DFT results

According to DFT-r2SCAN, Bi6AsO12 [R-3] has a states at Fermi level with spin-orbit coupling of 0.48 per eV per atom. At the r²SCAN+rVV10 level, PrPdSb2 [P4/nmm] shows a states at Fermi level with spin-orbit coupling of 0.63 per eV per atom. At the r²SCAN+rVV10 level, La7Fe2Bi3 [Cmmm] shows a states at Fermi level with spin-orbit coupling of 0.50 per eV per atom. According to DFT-r2SCAN, Pt₂LaCa₂ [P2₁/m] has a states at Fermi level with spin-orbit coupling of 0.40 per eV per atom and a cohesive energy with spin-orbit coupling of 4.55 eV/atom.